First-principles data

crystal & space group & functional & result \\
\hline
MnSnS2 & R-3m & r2SCAN+SOC & magnetization due to electron spin 0.51 T \\
body-centered cubic tungsten(110)/4H silicon carbide (10-10) junction & - & r2SCAN+rVV10 & minimum interfacial distance 2.07 Å; interfacial dipole 0.18 eV \\
MgZrTeO6 & #163 & r2SCAN & hydrostatic pressure coefficient of the energy gap 34.6 meV/GPa; calculated volume deformation potential of the band gap a_V -3.87 eV; incompressibility K 112 GPa \\
PrIr2Si2 & I4/mmm & r2SCAN & average volume per atom 17.3 Å^3/atom \\